Simulation summary

triclinic Cd₂ZnTe₃ in P1, Al-for-Zn substitution (site 2 of 2), site fraction 1/4
functional: DFT (PBEsol)
calculated widest band gap in the vicinity of the Fermi level: 0.570 eV
calculated energy gap between occupied and unoccupied states: 0.000 eV

rhombohedral K₂Sn₂O₃ in R3̄m
functional: DD-r2SCANH with spin-orbit coupling
calculated band gap E_g: 2.4 eV

Ag2InS3 in Cc
functional: r2SCAN meta-GGA
V_zz(In): -3.42 ×10²¹ V/m²
(V_xx − V_yy)/V_zz at the In site: 0.89
modulus of the indium nuclear quadrupole coupling e²Qq/h: 63.9 MHz
highest zero-field quadrupole resonance frequency of the In nuclei: 9.93 MHz

CdSe/Hg0.375Mg0.625Se on GaSb(001)
functional: HSE06+SOC
CBO (second layer relative to the first layer): 0.157 eV
VBO (first layer relative to the second layer): 0.112 eV
calculated energy gap of the first layer: 1.388 eV
calculated energy gap of the second layer: 1.657 eV

murdochite-type Mg₆MnO₈
functional: r2SCAN+U
average linear thermal expansivity at T = 300 K: 9.4 ppm/°C
mean CLTE, 300 K to 1000 K: 11.7 ppm/°C
fully quasi-harmonic thermal expansion coefficient at 300 K: 9.8 ppm/°C
Gruneisen constant at 300 K: 1.36
(∂P/∂T)_V at 300 K: 4.1 MPa/K
zero-point volume expansion: 1.10 % of volume

NH4Au(SCN)2 in C2/c
functional: r2SCAN+rVV10 shifted to the HSE06 gap
principal refractive index at 589 nm (3° from a): 1.90
589 nm index of refraction with vibration direction nearly normal to (001): 2.14
refractive index along the b axis at 589 nm: 2.30

monoclinic Y₆PdTe₅ in C2/m
functional: r2SCAN+rVV10
volume per atom: 29 Å³ per atom

trigonal BaMg₂Bi₂ in P3̄m1, La-for-Ba substitution
functional: r2SCAN+rVV10 with HSE06 band edges
ε(+/0) − E_v: 1.12 eV
E_c − ε(+/0): 0.00 eV

tetragonal Al₄C₂SeS in I4̄, Se monovacancy
functional: r2SCAN with HSE06 band edges
remark: further charges may be stable
luminescence band width at 300 K for capture of a hole by the defect with charge +1: 0.46 eV

orthorhombic Mg₂ZnSeS₂ in Cmc2₁
functional: HSE06 hybrid DFT
ε_∞: 4.35
optical index n: 2.09
Δn: 0.037
reflectivity below the band gap: 0.124
electronic polarisability: 17.2 Å³ per formula unit

CuMn(CO3)2 in C2/m
functional: r2SCAN+U
K_0: 69 GPa

Y3As2Bi in P-3m1, P-3m1 order with 33% unlike pairs
functional: MACE-MPA-0 (machine-learned potential)
volume per atom: 27 Å³ per atom